First-principles data

According to GGA-PBE, Nb₃Ni₈ (space group #12) has a volume of the conventional unit cell of 277.9 Å³ and a number of atoms in the cell of 22.
At the GGA-PBEsol level, BaSnTe₂ (space group #166) shows a volume of the conventional unit cell (hexagonal axes) of 439.1 Å³ and a number of atoms in the cell of 12.
According to PET-MAD-S 1.6 (machine-learned potential), Ca4Au3Sb (space group I4/mmm) has a volume of the conventional unit cell (Z = 2) of 398.3 Å³.
According to HSE, Ba₂CaSrNb₂O₉ (space group #164) has a volume of the conventional unit cell of 228.5 Å³, a number of formula units Z of 1 and a volume per atom of 15.24 Å³.
According to GGA-PBEsol, cubic RbCdF3 (space group Pm-3m) has a volume of the conventional unit cell of 86.47 Å³ and a number of atoms in the cell of 5.
According to r2SCAN+U, V2O3F3 (space group P1) has a volume of the conventional unit cell (Z = 3) of 296.6 Å³.
At the GGA-PBEsol level, YTaGe (space group #129) shows a volume of the conventional unit cell of 123.0 Å³ and a number of formula units Z of 2.
At the MS2 level, Cr₂Cu₃Ge (space group #194) (remark: not the ground state) shows a volume of the conventional unit cell of 158.8 Å³ and a number of formula units Z of 2.
At the r2SCAN+D3(BJ) level, Cs₂HfCl₂I₄ (space group #12) shows a volume of the conventional unit cell (Z = 2) of 712.5 Å³ and a volume per atom of 39.58 Å³.
At the r²SCAN level, NbPdZn (space group Cmcm) shows a volume of the conventional unit cell (12 atoms) of 183.8 Å³.
At the r²SCAN level, Pd₆Zn₂B (space group #225) shows a volume of the conventional unit cell (Z = 4) of 505.4 Å³.
According to r²SCAN, AcNiPuS₄ (space group #2) has a volume of the conventional unit cell (14 atoms) of 312.5 Å³.
According to HSE, Sr₂Ni₃ (space group #164) has a volume of the conventional unit cell of 125.7 Å³, a number of formula units Z of 1 and a volume per atom of 25.13 Å³.
At the GGA-PBE level, Zn₄Sn₂SiGeO₁₂ (space group #146) shows a volume of the conventional unit cell (hexagonal axes) of 629.2 Å³ and a number of formula units Z of 3.
According to GGA-PBEsol, Sc₄Zr₃TiCo₈ (space group #221) has a volume of the conventional unit cell of 234.0 Å³, a number of atoms in the cell of 16 and a volume per atom of 14.63 Å³.
According to r²SCAN, Ti₃Re (space group #225) has a volume of the conventional unit cell of 255.5 Å³ and a number of atoms in the cell of 16.